Compound; Space group; Functional; Result
CaMg6Ga6; Immm, orthorhombic; DFT (r2SCAN); "⟨V_Bader⟩(Ca) 16.1 Å^3; ⟨V_Bader⟩(Mg) 8.4 Å^3; ⟨V_Bader⟩(Ga) 31.0 Å^3"
Ca6Si2O; Fm-3m; DFT (r2SCAN); "⟨V_Bader⟩(Ca) 15.5 Å^3; ⟨V_Bader⟩(Si) 49.2 Å^3; ⟨V_Bader⟩(O) 15.1 Å^3"